Simulation summary

Compound	Symmetry	Method	Remark	Mixing energy relative to AgInGeS4 and AgInGeTe4 in the I-4 structure [meV atom⁻¹]
AgInGeTe2S2	C2	LDA	doubtful: it includes the strain energy of another functional's geometry	10.43